Computed values

Formula; Symmetry; Functional; Atomic volume [Å^3/atom]
TiNbZn4; F-43m; PET-OMat-S (machine-learned potential); 15.1
tetragonal Ta₄NiGe; P4/mcc; r²SCAN; 16.1